{"formula": "Ra4SeS3", "sg": "Cmmm", "xc": "r2SCAN+rVV10", "electron effective mass [m_0]": 0.45}